Simulation summary

Within r²SCAN, trigonal CaCd2As2 in P-3m1 is found to have an average self-force constant of Ca of 55 N/m, an average self-force constant of Cd of 73 N/m and an average self-force constant of As of 103 N/m. Within r2SCAN and r2SCAN+rVV10, triclinic palladium(II) hexafluoroantimonate (PdSb2F12) in P-1 is found to have a max. polar LO freq. of 718 cm-1. A neutral magnesium monovacancy (site 2 of 5) in tetragonal CaMg14Zr in P4/mmm (supercell of 32 atoms) was studied in r²SCAN, where its electronic density of states near the Fermi level (within about 0.4 eV) equals 0.568 states/eV per atom. Within HSE, tetragonal MgIn2GeN4 in I-42m (-1.5% biaxial (100) strain at constant perpendicular cell length) is found to have a frequency of the lowest Γ-point optical mode (negative values denote imaginary frequencies) of 148.2 cm-1. AuCrO4 in P-1 (temperature: 300, mass of: Au, mass: 63.5) was studied in Boltzmann equation in r2SCAN+U, with Au's mass set to 63.5, where its mean phonon Γ/ω at 300 K (r2SCAN+U BTE, atomic mass of one species altered) equals 1.51 %, its relative coherence contribution to the lattice thermal conductivity at 300 K (BTE, r2SCAN+U, mass of one element modified) equals 2.84 %, its τ_4ph⁻¹/τ_tot⁻¹ of heat-carrying modes (300 K, BTE, r²SCAN+U, modified mass for one element) equals 4.8 % and its phonon MFP at 50% κL accumulation at 300 K from the r2SCAN+U BTE with the atomic mass of one element modified equals 47.0 nm. Se on Ge's site in Ga2GeSe in I-42d (in the growth that favours it most) was studied in r2SCAN with HSE06 band edges (remark: further charges may be stable), where its energy of defect formation with the Fermi level at the gap centre equals 0.87 eV. monoclinic Ca2TiTaN4 in P2/m was studied in r²SCAN (remark: metallic, and in good metals electrons carry most of the heat), where its Pugh's ratio B/G equals 1.32, its longitudinal wave speed cL equals 7.94 km/s, its shear-wave speed cs equals 4.87 km/s, its average elastic wave velocity vm equals 5.38 km/s, its T_Debye equals 703 K and its minimum lattice thermal conductivity equals 1.9 W/m·K. tetragonal LaScPd5Si2 in P4/mmm was studied in r²SCAN, where its EFG tensor eigenvalue Vzz for La equals -0.90 ×10²¹ V/m², its (Vxx − Vyy)/Vzz at the La site equals 0.00, its unsigned quadrupole coupling constant (QCC) of La equals 4.50 MHz, its max. NQR freq. (La) equals 0.964 MHz, its EFG tensor eigenvalue Vzz for Sc equals -1.01 ×10²¹ V/m² and its (Vxx − Vyy)/Vzz at the Sc site equals 0.00. Within HSE06 with spin–orbit coupling, hole transport in orthorhombic ZnAlON in Pca2_1 is found to have a Seebeck coefficient (1e+18 cm⁻³ doping, 300 K) of 684 μV K⁻¹, a Seebeck coefficient (1e+19 cm⁻³ doping, 300 K) of 486 μV K⁻¹, a Seebeck coefficient (1e+20 cm⁻³ doping, 300 K) of 290 μV K⁻¹ and a Seebeck coefficient (1e+21 cm⁻³ doping, 300 K) of 108 μV K⁻¹. orthorhombic Zr5Ir6Zn in Immm was studied in r²SCAN, where its mean ε2 over 800–2500 nm (interband only, no Drude term) equals 32. hexagonal ScMo13P9 in P-6m2 was studied in r²SCAN, where its DOS at the Fermi level equals 0.45 per eV per atom. monoclinic Sr2YAgSe4 in P2/m (at p = 8 GPa) was studied in r²SCAN, where its frequency of the lowest Γ-point optical mode (negative values denote imaginary frequencies) equals 35.96 cm-1, its orientationally averaged electronic relative permittivity εr,∞ equals 6.477 and its polarization-averaged long-wavelength refractive index equals 2.545. tetragonal Be2SnSiP4 in I-4 was studied in r²SCAN, where its formation energy equals -0.4 eV/atom. Within HSE, orthorhombic Sc3WO7(001) surface in C222_1 (outermost layer Sc2O3, subsurface 2 O, from the bulk band edges) is found to have a surface IP of 3.6 eV. Within r2SCAN shifted to the HSE06 gap, monoclinic Na2In2IrO6 in C2/m is found to have a theoretical energy difference ΔE (absorption onset minus band gap) of 0.28 eV, an optical absorption edge at 10 μm⁻¹ (direct transitions only) of 1.53 eV and an ideal PCE at 0.5 μm absorber thickness (direct transitions only) of 21.6 %. monoclinic K3LiAuO4 in C2/c was studied in r²SCAN, where its EFG tensor eigenvalue Vzz for Li equals -0.10 ×10²¹ V/m², its (Vxx − Vyy)/Vzz at the Li site equals 0.93, its unsigned quadrupole coupling constant (QCC) of Li equals 0.094 MHz and its max. NQR freq. (Li) equals 0.053 MHz.